First-principles data

Formula & Space group & Theory & Result \\
\hline
SrRuO₃ (SRO) & #127 & MACE-MPA-0 (machine-learned potential) & conventional cell volume (Z = 2) 125.5 Å³ \\
ordered BaSrZn₀.₅Hg₀.₅Bi₂ & #8 & r2SCAN meta-GGA & conventional cell volume 731.0 Å³; number of atoms in the cell 20; volume per atom 36.55 Å³ \\